Calculated properties

Calculations on dilute O at the B position in Ti3B4 in Immm with DFT-r2SCAN (remark: with a chemical potential of -1.59 eV for the replaced atom) yield a ΔH_sol (elemental solute reference) of -2.80 eV.
Calculations on In2TeSe2 in I41md (at 300 K) with r2SCAN+rVV10 yield a frequency at 50% cumulative lattice thermal conductivity of 18 1/cm and a frequency at 90% cumulative lattice thermal conductivity of 94 1/cm.
Calculations on a Si interstitial in GeSiS3 in P21/c (growth conditions most conducive to defect formation) with r2SCAN+rVV10 with HSE06 band edges yield a charge-state +4 formation energy (EF at the VB maximum) of 0.72 eV, a charge-state +2 formation energy (EF at the VB maximum) of 0.72 eV, a charge-state +1 formation energy (EF at the VB maximum) of 2.12 eV, a charge-state 0 formation energy (EF at the VB maximum) of 3.00 eV and a charge-state -1 formation energy (EF at the VB maximum) of 4.99 eV.
Calculations on the cubic BAs (110)/cubic SiC2N4 (110) interface with r2SCAN+rVV10 with HSE06 band edges yield a valence band discontinuity ΔEv (positive if higher in BAs) of 2.15 eV and a conduction band discontinuity ΔEc (positive if higher in BAs) of -1.66 eV.